## orthorhombic Mn5GeSi2 (space group Cmcm, No. 63), (110) slab
r2SCAN+rVV10 results
E_vac − EF: 4.82 eV